DFT results

1. amorphous Si–La–O–N (36.1 at.% Si, 4.5 at.% La, 20.8 at.% O and 38.7 at.% N): r2SCAN+rVV10 (remark: a learned potential made the glass) Cahill-Pohl minimum thermal conductivity at 300 K 1.3 W/(m K), Cahill-Pohl minimum thermal conductivity at high temperature 1.7 W/(m K), longitudinal speed of sound 7.65 km/s, transverse speed of sound 4.37 km/s
2. PdAu(01-12) surface in R-3m: RPBE work function 5.13 eV
3. C8H14O4 in P1, +1% biaxial strain in the (010) plane, other dimensions held: HSE06+D3(BJ) computed band gap 6.81 eV
4. Ca2CoSi2O7(110) surface in P-42_1m, top layer a half layer of Co, then 2 O: r2SCAN+U surface energy 1.16 J/m²